First-principles data

At the PBEsol+DMFT level, the Y-Pt-Ni-In compound YPtNiIn (P63mc) shows a max. long-lived d moment (PM state) of 0.056 Bohr magnetons, a maximum instantaneous local moment of a d shell of 0.986 Bohr magnetons and a quasiparticle mass enhancement 1/Z of 1.135.

At the DFT-r2SCAN level, the Ca-Ni-In compound Ca2Ni2In (Immm) shows a volume-normalised absorption cross-section of a small spherical particle in water over 400–700 nm of 21 μm²/μm³ and a volume-normalised absorption cross-section of a small spherical particle in water over 700–1350 nm of 7.1 μm²/μm³.

According to r2SCAN+rVV10, Rb3K2InBr6 (C2/m) has a hole mass along the b-axis of 4.1 m_0, an effective mass of holes in the c direction of 5.7 m_0 and a hole effective mass along a* of 41 m_0.

According to r2SCAN+U, Mg2WMoO6 (P1) has a modulus of rigidity of 84.9 GPa, a Young modulus of 221 GPa, a Poisson's ratio of 0.30, a crystal density of 6.39 g/cc, an inverse volume compressibility of 183 GPa and an elastic anisotropy index Aᵁ of 0.15.

According to DFT-r2SCAN, the Ti-Ni-Au-Al compound TiNiAuAl (F-43m) (remark: metallic, and in good metals electrons carry most of the heat) has a B/G of 5.87, a longitudinal speed of sound of 4.64 km s⁻¹, a sound velocity v_T (shear mode) of 1.73 km s⁻¹, an average sound speed v_avg of 1.96 km s⁻¹, a θ_Debye of 239 K and a minimum lattice contribution to the thermal conductivity of 0.76 W/(m K).

At the r2SCAN+rVV10 level, K2VAs2 (potassium vanadium arsenide) (Ibam) shows a √⟨u_a²⟩ of As at 298 K of 0.145 Å, an rms displacement u_rms of As along [010] at T = 298 K of 0.138 Å and a u_rms,∥c(As, 298 K) of 0.113 Å.

At the DFT-r2SCAN level, the Ba-Pt compound BaPt3 (R-3m) shows an enthalpy of formation of -0.71 eV/atom.

At the DFT-r2SCAN level, a self-trapped electron polaron in YVO4 (yttrium orthovanadate) (I41/amd) shows an energy gain upon self-trapping of 0.39 eV, an energy level below the conduction band minimum of 1.28 eV, a lattice distortion energy of 0.89 eV and a hopping barrier of 0.25 eV.

According to r2SCAN with HSE06 band edges, a titanium vacancy in CaTiSiO5 (calcium titanium silicate) (C2/c) (in the growth limit that most favours this defect) has a formation energy (charge -4, Fermi level at VBM) of 15.30 eV.

At the DFT-r2SCAN level, the Zr-Ir-Zn compound Zr2IrZn (Amm2) shows a R at λ = 450 nm of 49 %, a R at λ = 550 nm of 55 %, a R at λ = 633 nm of 59 % and a R at λ = 650 nm of 60 %.

According to DFT-r2SCAN, the Ca-La-Co compound CaLa2Co (R3m) has a V/N of 34.6 Å3/atom.

According to HSE06+D3, C3H3IN2O3 (P21/m) (remark: doubtful) has a m_h* (harmonic average over directions) of 2.060 m_0.

At the DFT-r2SCAN level, BaGa2O4 (barium gallate) (Cmc21) (remark: signs depend on the cell's orientation) shows a piezo constant e15 of -0.05 C/m2, a piezo constant e24 of 0.03 C/m2, a piezo constant e31 of 0.06 C/m2, a piezo constant e32 of -0.22 C/m2 and a piezo constant e33 of 0.79 C/m2.

At the GW (G0W0@r2SCAN) level, Pb2Te3 (lead telluride) (C2/c) shows a calculated minimum direct band gap of 0.91 eV, a quasiparticle weight at the valence band maximum of 0.76, a quasiparticle renormalization factor Z at the CBM of 0.77, a calculated fundamental gap including spin–orbit effects of 0.57 eV and a calculated minimum direct band gap with spin-orbit coupling of 0.61 eV.

At the r2SCAN+SOC level, Ba2HfSe2S2 (I4/mmm) (remark: The undoped crystal's own electrons and holes change the coefficient by 10 μV/K or more up to 10¹⁹ per cm³ at 900 K, and the second set's often at heavier doping and lower temperature too. Those values hang on the gap, and on giving electrons and holes the same relaxation time. r2SCAN usually makes a gap too narrow. HSE06 gives these bands a gap of 1.27 eV) shows an intrinsic electron or hole concentration at 600 K of 1.6e+16 cm^-3 and an intrinsic electron or hole concentration at 900 K of 5.7e+17 cm^-3.

At the DFT-r2SCAN level, CsCu3Sc2S5 (Cmcm) shows a principal EFG component V_zz at the Cs site of 10.5 ×10²¹ V/m², an asymmetry parameter η of the Cs EFG tensor of 0.37, an unsigned quadrupole coupling constant (QCC) of Cs of 0.870 MHz, a highest-frequency Cs NQR line of 0.184 MHz, a principal EFG component V_zz at the Sc site of -1.57 ×10²¹ V/m² and an asymmetry parameter η of the Sc EFG tensor of 0.44.

At the DFT-HSE06 level, CuAl2(SeO3)4 (P21/c) shows a magnitude of the largest Cu magnetic moment within atomic spheres of 0.77 Bohr magnetons.

At the DFT-r2SCAN level, Sc2GeSb (R-3m) shows an enthalpy of formation of -0.86 eV/atom.

At the DFT-PBEsol level, TiRhGe (titanium rhodium germanide) (P63/mmc) shows a lowest Γ-point phonon frequency excluding acoustic modes (imaginary reported as negative) of 102.6 cm-1, a phonon-limited basal-plane resistivity at 300 K of 38.88 micro-ohm cm, a phonon-limited resistivity along the c axis at 300 K of 10.79 micro-ohm cm, an electron-phonon coupling strength λ of 0.534 and an electron mean free path λ (300 K) of 4.368 nm.

At the DFT-r2SCAN level, Fe3Ge (Pm-3m) (-0.8% biaxial strain in the (001) plane) shows a lowest Γ-point phonon frequency excluding acoustic modes (imaginary reported as negative) of 192.9 cm-1.

According to DFT-r2SCAN, Ca2CuZn2P3 (calcium copper zinc phosphide) (P63/mmc) has an average on-site IFC (Ca) of 80 N/m, an average on-site IFC (Cu) of 98 N/m, an average on-site IFC (Zn) of 86 N/m and an average on-site IFC (P) of 140 N/m.

According to DFT-r2SCAN, AgMgCuS2 (silver magnesium copper sulfide) (Pccm) (pressure: 1.5 GPa) has a crystal density of 4.473 g/cc, a mean NN distance of 2.313 Å and an average nearest-neighbor distance at the 6-coordinate Ag site of 2.734 Å.

At the DFT-PBEsol level, CaMgSe2 (calcium magnesium selenide) (P4/mmm) (remark: without LO-TO splitting) shows an ω_max(Γ) of 236 cm-1.

At the r2SCAN+rVV10 level, Li2TeCl6 (P-31m) shows a modulus of rigidity of 10.0 GPa, a Young modulus of 25.2 GPa, a Poisson's ratio of 0.25, a crystal density of 2.84 g/cc, an inverse volume compressibility of 15.7 GPa and an elastic anisotropy index Aᵁ of 2.2.